Q: What does HSE06 hybrid DFT give for tetragonal GaSrP (P4/nmm, no. 129)?
A: The unit cell volume is 164.5 Å³ and the number of atoms in the cell is 6.

Task: estimate the r2SCAN meta-GGA result for orthorhombic Cu₃Mn (Pmmn, no. 59).
Answer: unit cell volume 97.92 Å³, number of formula units Z 2 and volume per atom 12.24 Å³

Task: estimate the DFT (PBEsol) result for monoclinic CaO₄ (C2/c, no. 15).
Answer: unit cell volume 215.6 Å³, number of atoms in the cell 20 and volume per atom 10.78 Å³

Task: estimate the r2SCAN+U+rVV10 result for monoclinic VSnF₄ (P2₁/c, no. 14).
Answer: unit cell volume (Z = 10) 858.0 Å³

Task: estimate the PET-OMAD-S (machine-learned potential) result for orthorhombic SnTi₃O₈ (C222, no. 21).
Answer: unit cell volume (Z = 2) 288.0 Å³ and volume per atom 12.00 Å³

Task: estimate the MACE-MPA-0 (machine-learned potential) result for monoclinic Ga₂AuZnMgSr (C2/m, no. 12).
Answer: unit cell volume 517.7 Å³ and number of formula units Z 4

Q: What does DFT (PBEsol) give for Nb4GaC2 (P63/mmc)?
A: The unit cell volume (Z = 2) is 196.1 Å³ and the volume per atom is 14.01 Å³.

Q: What does WC give for orthorhombic Al₂NP (Pmc2₁, no. 26)?
A: The unit cell volume (8 atoms) is 118.1 Å³.

Q: What does r2SCAN+rVV10 give for monoclinic ScI₃Cl₂ (C2/m, no. 12)?
A: The unit cell volume is 391.4 Å³ and the number of formula units Z is 2.

Q: What does DFT-LDA give for tetragonal sodium hydrogen sulfide (NaHS) (I4mm, no. 107)?
A: The unit cell volume (6 atoms) is 102.8 Å³.

Task: estimate the DFT (PBE) result for monoclinic NbTaTe₅ (Pm, no. 6).
Answer: unit cell volume (Z = 1) 253.1 Å³ and volume per atom 36.16 Å³

Q: What does rev-vdW-DF2 give for rhombohedral silicon phosphide (SiP) (R3m, no. 160)?
A: The unit cell volume (hexagonal axes) is 245.4 Å³, the number of atoms in the cell is 12 and the volume per atom is 20.45 Å³.

Q: What does r2SCAN meta-GGA give for tetragonal YNaS₄ (P4/nbm, no. 125)?
A: The unit cell volume is 249.2 Å³ and the number of atoms in the cell is 12.

Q: What does r2SCAN+rVV10 give for orthorhombic perovskite magnesium metatitanate (Pnma, no. 62)?
A: The unit cell volume is 195.4 Å³ and the number of atoms in the cell is 20.

Task: estimate the MS0 result for TaSi2 (Pnma).
Answer: unit cell volume 181.5 Å³ and number of formula units Z 4

Q: What does HSE06 hybrid DFT give for orthorhombic HfCs₂O₃ (Cmce, no. 64)?
A: The unit cell volume (48 atoms) is 1212 Å³.